Calculations on tetraarsenic hexoxide in I-43m, #217 with r2SCAN+rVV10 yield a conventional cell volume (Z = 2) of 381.0 Å³ and a volume per atom of 19.05 Å³. Calculations on rock-salt VC in Fm-3m with PBEsol yield a conventional cell volume (Z = 4) of 69.74 Å³ and a volume per atom of 8.717 Å³. With r2SCAN, we obtain for Ba2Si2Te in Fd-3m, #227 a conventional cell volume of 3327 Å³, a number of atoms in the cell of 80 and a volume per atom of 41.59 Å³. Calculations on ordered Ta0.75Nb0.25N in Pmm2, #25 with r2SCAN yield a conventional cell volume of 86.34 Å³ and a number of atoms in the cell of 8. With rigid-ion Morse (force field), we obtain for BaSrTiZrO6 in Pmmm, #47 a conventional cell volume of 134.9 Å³ and a number of formula units Z of 1. With HSE06, we obtain for GdAgOSe in P4/nmm a conventional cell volume (8 atoms) of 149.5 Å³. Calculations on RuCuO4 in P21/c, #14 with PBEsol yield a conventional cell volume of 120.1 Å³ and a number of atoms in the cell of 12. With r2SCAN, we obtain for Co5Ga4Al in P4/mmm, #123 a conventional cell volume of 114.5 Å³ and a number of formula units Z of 1. With r2SCAN, we obtain for SnZn4Se5 in I4/mmm, #139 a conventional cell volume of 409.9 Å³ and a number of atoms in the cell of 20. Calculations on TiPdCuIn in F-43m, #216 with PET-OMat-S (machine-learned potential) yield a conventional cell volume (16 atoms) of 257.4 Å³. With r2SCAN, we obtain for Li2AgPb in F-43m a conventional cell volume of 299.4 Å³, a number of atoms in the cell of 16 and a volume per atom of 18.71 Å³. Calculations on Rb3Mn2F9 in C2, #5 with r2SCAN+U+rVV10 yield a conventional cell volume of 420.8 Å³ and a number of formula units Z of 2. With PET-OMAD-S (machine-learned potential), we obtain for ScCuS2 in P3m1 a conventional cell volume (Z = 1) of 69.94 Å³ and a volume per atom of 17.48 Å³. With PBEsol0, we obtain for CdHg6Te7 in R3m a conventional cell volume (hexagonal axes) of 1420 Å³ and a number of formula units Z of 3. Calculations on Ba12Zn11PdZr2S28 in Cm, #8 with HSEsol yield a conventional cell volume (Z = 2) of 2602 Å³. Calculations on zinc-blende cadmium selenide with AM05 yield a conventional cell volume (8 atoms) of 232.4 Å³.